{"compound": "cobalt ferrite", "space_group": "Fd-3m", "method": "GGA-PBEsol", "magnetic moment per formula unit [μB]": 5.00}
{"compound": "ScH", "space_group": "P4/nmm", "method": "vdW-DF3-opt2", "magnetic moment per formula unit [μB]": 0.00}
{"compound": "LaNi4F12", "space_group": "Im-3", "method": "r²SCAN", "magnetic moment per formula unit [μB]": 0.00}
{"compound": "C10S4Cl4", "space_group": "P-1", "method": "r2SCAN+D4", "magnetic moment per formula unit [μB]": 0.00}
{"compound": "Cr2GeN", "space_group": "P6_3/mmc", "method": "HSE", "remark": "another spin order may be lower", "magnetic moment per formula unit [μB]": 5.85}
{"compound": "Ni3RhAs8", "space_group": "P2/m", "method": "r²SCAN", "magnetic moment per formula unit [μB]": 0.00}
{"compound": "Ti6AuSb", "space_group": "Pm-3", "method": "r²SCAN", "remark": "the magnetic order is undecided", "magnetic moment per formula unit [μB]": 0.00}
{"compound": "platinous sulfide", "space_group": "R-3m", "method": "optB86b-vdW", "magnetic moment per formula unit [μB]": 0.00}